Simulation summary

formula; space group; functional; remark; result
FeMn2Pb; No. 123; r2SCAN; doubtful; unit cell volume (Z = 1) 67.41 Å³
In2CrTe6; P1; r2SCAN+rVV10; -; cell volume V (Z = 8) 2295 Å³
Ga4SbBi3; R3m; r2SCAN; -; cell volume V (hexagonal axes, 24 atoms) 748.8 Å³
Mn4PdPt; No. 123; r2SCAN; -; unit cell volume (6 atoms) 88.98 Å³
Na2AgAuTeSe; Pmm2; r2SCAN; -; "volume of the unit cell 140.9 Å³; number of formula units Z 1"
B8FeMn; No. 10; MACE-MPA-0 (machine-learned potential); -; unit cell volume (10 atoms) 71.10 Å³
N5Nb8; No. 65; PET-OMat-S (machine-learned potential); -; "volume of the conventional unit cell 337.2 Å³; number of formula units Z 2"
Be4Hg2S3Se3; No. 156; PET-MAD-S 1.6 (machine-learned potential); -; unit cell volume (12 atoms) 232.0 Å³
Mo2Se2Te4W; No. 187; r2SCAN+rVV10; -; "unit-cell volume 222.0 Å³; number of atoms in the cell 9"
Cl4Cs2Yb; No. 139; r2SCAN+rVV10; -; "unit cell volume 485.8 Å³; number of formula units Z 2"
Ba3La2Ge4; P21/c; r2SCAN; -; "unit cell volume 584.8 Å³; number of atoms in the cell 18"
CuMgSb2Sr; No. 156; PET-OMAD-S (machine-learned potential); -; volume of the unit cell (5 atoms) 133.3 Å³